Computed values

Lu3SeS2 [P-3m1] | PBEsol with the coupling to phonons | Sommerfeld coefficient γ: 10.68 mJ/(mol K²)